Computed values

Calculations on the Sb$_{Ge}$ defect in CaGeO$_5$Zr (P-1) with r2SCAN with HSE06 band edges yield a (-1/+1) charge transition level above the VBM of 3.37 eV and a (-1/+1) charge transition level below the CBM of 2.30 eV.

Calculations on the Tl$_{Pb}$ defect in O$_7$PbTi$_3$ (P2$_1$/m) with DD-RSH-CAM yield a (-1/+1) charge transition level above the VBM of 1.68 eV and a (-1/+1) charge transition level below the CBM of 2.33 eV.

With DD-RSH-CAM, we obtain for the Vac$_{Cu}$ defect in CuGaSeTe (Cc) a (-1/0) charge transition level above the VBM of 0.04 eV and a (-1/0) charge transition level below the CBM of 1.72 eV.

With HSE, we obtain for the Al$_{Zn}$ defect in SSeZn$_2$ (P-4m2) a (0/+1) charge transition level above the VBM of 2.73 eV and a (0/+1) charge transition level below the CBM of 0.03 eV.

With HSE, we obtain for the Cu$_{i}$ defect in m-HfO$_2$ a (+2/+3) charge transition level above the VBM of 0.48 eV, a (+2/+3) charge transition level below the CBM of 5.24 eV, a (+1/+2) charge transition level above the VBM of 2.39 eV, a (+1/+2) charge transition level below the CBM of 3.32 eV, a (-1/+1) charge transition level above the VBM of 4.82 eV and a (-1/+1) charge transition level below the CBM of 0.90 eV.

With r2SCAN+rVV10 with HSE06 band edges, we obtain for the Vac$_{Sn}$ defect in AlCuSe$_4$Sn (I-4) (remark: further charges may be stable) a (-2/0) charge transition level above the VBM of 1.29 eV and a (-2/0) charge transition level below the CBM of 0.30 eV.

With DD-RSH-CAM, we obtain for Sn on In's site in Ba2BiInS5 (Cmc21) (remark: further charges may be stable) a (-1/+1) charge transition level above the VBM of 1.94 eV and a (-1/+1) charge transition level below the CBM of 0.67 eV.

With DD-RSH-CAM, we obtain for the N$_{O}$ defect in O$_6$PtSr$_3$Zn (R-3c) a (0/+1) charge transition level above the VBM of 1.52 eV, a (0/+1) charge transition level below the CBM of 4.15 eV, a (-1/0) charge transition level above the VBM of 2.90 eV and a (-1/0) charge transition level below the CBM of 2.78 eV.